DFT results

[GGA-PBEsol] CsCl-type RuTi: volume of the conventional unit cell (Z = 1) = 28.28 Å³, volume per atom = 14.14 Å³
[r2SCAN+rVV10] C13H13Cl2CuN3OS (space group P-1): volume of the conventional unit cell = 705.2 Å³, number of formula units Z = 2